Computed values

## Ho1 Rb1 Se2 (R3̄m), n-type conduction
r2SCAN+SOC results
Seebeck coefficient at 600 K (doping 1e+18 per cm³): -620 μV/K
Seebeck coefficient at 600 K (doping 1e+19 per cm³): -423 μV/K
Seebeck coefficient at 600 K (doping 1e+20 per cm³): -231 μV/K
Seebeck coefficient at 600 K (doping 1e+21 per cm³): -81 μV/K

## Sb6O5F8 (P1)
r2SCAN and r2SCAN+rVV10 results
largest Pockels coefficient: 15.0 pm/V
largest n3r: 97.3 pm/V
largest n3r over the permittivity along the field: 5.39 pm/V

## MgHg2ZnS4 (I-42m)
PET-OMAD-S (machine-learned potential) results
lowest optical phonon at the zone centre (negative if imaginary): 33.33 cm⁻¹

## Nb3 S8 Ti1 (P3̄m1), ε_biax = -2% in the (0001) plane
r2SCAN+D3(BJ) results
lattice constant a: 6.609 Å
lattice constant c: 5.896 Å
density: 4.341 g/cm³
mean distance to the nearest neighbour: 2.430 Å
shortest distance from Ti to its first shell of neighbours: 2.414 Å
longest distance from Ti to its first shell of neighbours: 2.414 Å

## Cr3 Li4 O16 Sn2 V3 (P1)
r2SCAN+U results
electrons per atom (filled shells, Cr 3d): 4.1
band centre from the valence band top (filled shells, Cr 3d): -2.84 eV
electrons per atom (filled shells, Sn 5s): 0.7
band centre from the valence band top (filled shells, Sn 5s): -7.68 eV
electrons per atom (filled shells, Sn 5p): 0.9
band centre from the valence band top (filled shells, Sn 5p): -5.45 eV

## Ga3 Pt1 Sr1 (I4mm)
PET-OMAD-S (machine-learned potential) results
formation energy: -0.69 eV per atom

## Ge1 Nb1 (001) surface (P2₁3), 12.7 Å thin film
HSE06 results
remark: doubtful: it includes the strain energy of another functional's geometry
surface energy: 1.89 J/m²

## L12 VPt₃, -1.5% [001] uniaxial strain
PBEsol results
remark: without LO-TO splitting
highest zone-center phonon frequency: 192 cm⁻¹

## Hg3BeSe4 (I-42m), holes
r2SCAN+SOC results
remark: The undoped crystal's own electrons and holes change the coefficient by 10 μV/K or more up to 10¹⁹ per cm³ at 600 K and up to 10¹⁹ at 900 K, and the second set's often at heavier doping and lower temperature too. Those values, of which some even have their sign reversed, hang on the gap, and on giving electrons and holes the same relaxation time. r2SCAN usually makes a gap too narrow. HSE06 gives these bands a gap of 0.71 eV
Seebeck coefficient at 600 K (doping 1e+18 per cm³): -70 μV/K
Seebeck coefficient at 600 K (doping 1e+19 per cm³): 366 μV/K
Seebeck coefficient at 600 K (doping 1e+20 per cm³): 228 μV/K
Seebeck coefficient at 600 K (doping 1e+21 per cm³): 103 μV/K

## SrVAsO6 (P-31c), holes
HSE06+SOC results
remark: The holes are so heavy that they may hop rather than move in bands, which the calculation assumes
Seebeck coefficient at 900 K (doping 1e+18 per cm³): 894 μV/K
Seebeck coefficient at 900 K (doping 1e+19 per cm³): 696 μV/K
Seebeck coefficient at 900 K (doping 1e+20 per cm³): 498 μV/K
Seebeck coefficient at 900 K (doping 1e+21 per cm³): 300 μV/K

## ordered In₀.₅Al₀.₅S (Cm)
PBEsol results
formation energy: -0.79 eV per atom

## Cu1 N1 Pd1 Sr2 (P4/mmm)
r2SCAN results
field gradient Vzz (Sr): -14.8 ×10²¹ V/m²
field gradient's asymmetry (Sr): 0.42
quadrupole coupling size (Sr): 109 MHz
highest NQR line (Sr): 17.9 MHz
field gradient Vzz (Cu): -9.10 ×10²¹ V/m²
field gradient's asymmetry (Cu): 0.00

## Cu2HgSiTe2S2 (C2), Te vacancy
r2SCAN with HSE06 band edges results
zero phonon line (hole capture at charge -1): 0.83 eV
relaxation energy (hole capture at charge -1): 0.17 eV
mean phonon energy (hole capture at charge -1): 20 meV
classical barrier to nonradiative capture (hole capture at charge -1): 0.63 eV
emission peak if radiative (hole capture at charge -1): 0.66 eV
emission width at 300 K (hole capture at charge -1): 0.23 eV

## Hg1 P2 (Pna2₁)
r2SCAN results
strongest infrared line: 148 cm-1
strongest infrared line's intensity: 82.2 km/mol
total infrared intensity: 339 km/mol
highest polar longitudinal frequency: 464 cm-1

## Mg2BN2Br (C2/c), at 2 GPa
r2SCAN results
lowest optical phonon at the zone centre (negative if imaginary): 68.18 cm⁻¹
mean electronic relative permittivity: 3.525
long-wavelength refractive index (mean over directions): 1.877

## Sn₂O(CN₂) (tin(II) oxide carbodiimide) (Pccn), Sb_Sn center
r2SCAN with HSE06 band edges results
remark: further charges may be stable
transition level above valence band (+1/-3): 1.43 eV
transition level below conduction band (+1/-3): 0.56 eV

## Co8 Cu3 Si8 Ti3 V5 (Pmm2)
r2SCAN results
calculated least direct gap: 0.49 eV

## O3 Rb2 Sn2 (R3̄m)
r2SCAN results
electron Frohlich coupling: 1.49
electron polaron binding: 59 meV
electron polaron mass: 0.61 m_e
hole Frohlich coupling: 1.16
hole polaron binding: 46 meV
hole polaron mass: 0.31 m_e

## Ga1 Mg1 O4 V1 (P4₁22)
r2SCAN+U shifted to the HSE06 gap results
onset of direct absorption at 1 per μm: 3.35 eV
calculated onset above band gap: 0.33 eV
onset of direct absorption at 10 per μm: 5.46 eV
direct absorption at 589 nm: 0.00 per μm
efficiency of an ideal solar cell 0.5 μm thick by direct absorption: 1.5 %

## Cs1 I6 Pu1 Sn1 (P312)
r2SCAN+rVV10 results
electron density of states mass: 18 m_e
effective density of conduction states at 300 K: 1.9e+21 per cm³
distance to the next conduction band of its spin: 0.00 eV
distance to the conduction bottom of the other spin: 1.68 eV
hole density of states mass: 14 m_e
effective density of valence states at 300 K: 1.3e+21 per cm³

## C3 Hf1 Ta2 (P3̄m1)
r2SCAN results
net magnetic moment: 0.00 μB per atom

## Li2CaPuS4 (I-4m2)
r2SCAN results
nearest neighbours (Pu–S): 2.63 Å
nearest neighbours (Ca–S): 2.74 Å
nearest neighbours (Li–S): 2.74 Å

## Al1 Mg1 Sc1 Zn1 (Pmmm)
r2SCAN results
unscreened plasma energy of free electrons: 5.48 eV
least unscreened plasma energy over polarisations: 4.32 eV
lowest plasmon: 13.63 eV
plasmonic quality −ε1/ε2 at 633 nm: 0.05
sunlight absorbed by an opaque piece: 39 %
daylight through a 10 nm film: 23 %

## BiNiF5 (C2/c)
r2SCAN+U results
calculated band gap: 4.47 eV

## Al1 Sb3 Zr2 (P4̄m2)
r2SCAN results
electrons per atom (filled shells, Zr 4d): 3.2
band centre from the Fermi level (filled shells, Zr 4d): -1.97 eV
electrons per atom (filled shells, Al 3p): 2.2
electrons per atom (filled shells, Sb 5s): 1.5
band centre from the Fermi level (filled shells, Sb 5s): -9.44 eV
electrons per atom (filled shells, Sb 5p): 3.5

## Au2 Cu1 Fe1 O6 (C2/c)
r2SCAN+U results
largest spin moment within a sphere: 3.85 μB

## Al1 Cu1 Pt3 (Cmcm)
r2SCAN results
formation energy: -0.63 eV per atom

## B6 Cu9 O22 Ti2 (P1̄)
r2SCAN+U results
energy above hull: 37 meV/atom
density: 4.22 g/cm³

## Tb3 Zn11 (Immm)
r2SCAN results
resistivity times mean free path along worst axis: 23.7 ×10⁻¹⁶ Ω m²

## Cr1 Ge4 (Im3̄m)
LAK results
remark: doubtful: it includes the strain energy of another functional's geometry
formation energy: 0.41 eV per atom

## Ag2SiTe2Se (Cmc21)
r2SCAN and r2SCAN+rVV10 results
highest polar longitudinal frequency: 392 cm-1

## Cu2MnSiS4 (I-42m)
r2SCAN shifted to the HSE06 gap results
refractive index at long wavelengths: 2.49
electronic permittivity: 6.19
refractive index at 589 nm: 2.64
birefringence at long wavelengths: 0.029
birefringence at 589 nm: 0.035
Abbe number: 12